r²SCAN+rVV10 predicts that Rb4Ta2S11 (space group Pca21, No. 29) has an electron band mass of 2.30 m₀. r2SCAN meta-GGA predicts that Ca2N2F (space group C2/c, No. 15) has an ωp of 2.54 eV, a Fermi velocity vF (rms) of 3.96 ×10⁵ m/s, a ρλ of 31.0 ×10⁻¹⁶ Ω m², a plasma frequency along the direction where it is lowest of 0.29 eV, a largest intraband plasma frequency of 3.63 eV and a ρλ along the most favorable axis of 17.6 ×10⁻¹⁶ Ω m². r²SCAN shifted to the HSE06 gap predicts that Ca3CePu2N6 (space group C2/m) has a theoretical offset of the absorption onset above the band gap of 0.00 eV, a direct absorption onset at α = 10 μm⁻¹ of 1.69 eV, an optical absorption coefficient for vertical transitions at a wavelength of 589 nm of 19 per μm and a theoretical maximum power conversion efficiency of a 0.5 μm thick solar cell from direct absorption of 33.6 %. r²SCAN+rVV10 predicts that Mn(C4H4N2)2(SeCN)2 (space group C2/m) has a band gap pressure coefficient of -148 meV/GPa, a theoretical slope of Eg versus the natural logarithm of volume of 2.25 eV, a theoretical change in the smallest direct energy gap per unit volumetric strain of 2.29 eV, a d ln M/d ln V of -0.03 and a bulk modulus B of 15.2 GPa. r²SCAN+rVV10 gives RbLaTeCl2 (space group Cmcm) a theoretical min. direct gap of 1.59 eV and a theoretical Eg^SOC of 1.34 eV. r2SCAN meta-GGA gives Ta4Co2C (space group Fd-3m, No. 227) a Ta 5d electron count per atom (filled states) of 4.0, a Ta 5d-band center vs. EF (occupied states) of -2.68 eV, a Co 3d electron count per atom (filled states) of 7.7, a Co 3d-band center vs. EF (occupied states) of -2.33 eV, a C 2p electron count per atom (filled states) of 3.4 and a C 2p-band center vs. EF (occupied states) of -4.56 eV. r²SCAN+U gives Cu2WO4 (space group I41/amd) a density of 6.11 g/cm³ and a signed distance to the hull of all other phases (positive above) of 110 meV atom⁻¹. r2SCAN meta-GGA gives the 151Eu Mössbauer spectrum of Eu6Mg7H26 (space group C2/m) an average Mössbauer isomer shift (IS) referenced to EuF3 of -12.2 mm/s.